Simulation summary

1. mixed-valence perovskite CsAuI3: r2SCAN+rVV10 volume of the conventional unit cell 809.6 Å³, number of formula units Z 4
2. RaNi12B6 in Cmc21: r2SCAN meta-GGA volume of the conventional unit cell (76 atoms) 801.8 Å³
3. cubic perovskite magnesium metastannate: DFT (PBE) volume of the conventional unit cell 65.15 Å³, number of formula units Z 1
4. SrPb2Se3 in P-3m1: DFT (PBEsol) volume of the conventional unit cell (Z = 1) 174.4 Å³
5. ordered Cs0.5Li0.5F in C2/c: r2SCAN meta-GGA volume of the conventional unit cell (32 atoms) 568.3 Å³
6. WAlCu in I4mm: AM05 volume of the conventional unit cell (Z = 2) 82.77 Å³
7. ZnSnO3 (zinc metastannate) in Amm2: rigid-ion Morse (force field) volume of the conventional unit cell (10 atoms) 165.8 Å³, volume per atom 16.58 Å³
8. half-Heusler TiPtGe in F-43m: SevenNet-0 (machine-learned potential) volume of the conventional unit cell 215.1 Å³, number of formula units Z 4
9. HfAuGa in F-43m: r2SCAN meta-GGA volume of the conventional unit cell 240.0 Å³, number of formula units Z 4
10. InGa5BAs7 in R3m: PET-OMAD-S (machine-learned potential) volume of the conventional unit cell (hexagonal axes, 42 atoms) 929.2 Å³
11. Cd4ZnTe5 in R3m: r2SCAN meta-GGA volume of the conventional unit cell (hexagonal axes) 1015 Å³, number of formula units Z 3
12. Ta2FeB2 in P4/mbm: r2SCAN meta-GGA volume of the conventional unit cell 112.5 Å³, number of atoms in the cell 10
13. CdGeTeSe in P-6m2: vdW-DF-C09 volume of the conventional unit cell (Z = 2) 272.5 Å³
14. Co4RuSi5 in P4/m: DFT (PBEsol) volume of the conventional unit cell 108.3 Å³, number of formula units Z 1
15. SrPa2O6 in P-3m1: rev-vdW-DF2 volume of the conventional unit cell 126.3 Å³, number of formula units Z 1, volume per atom 14.03 Å³
16. Ga2AlAs3 in I-4m2: WC volume of the conventional unit cell 276.0 Å³, number of formula units Z 2, volume per atom 23.00 Å³